First-principles data

## MgPdAg (Cm, #8)
r2SCAN results
reflectivity at 450 nm: 53 %
reflectivity at 550 nm: 61 %
reflectivity at 633 nm: 68 %
reflectivity at 650 nm: 70 %